DFT results

MoSeTe (space group P6_3mc) by rev-vdW-DF2 -> conventional cell volume (Z = 2) 136.6 Å³
TaMoVCrC2 (space group P4mm) by DFT-PBEsol -> unit cell volume 67.48 Å³, number of formula units Z 1, volume per atom 11.25 Å³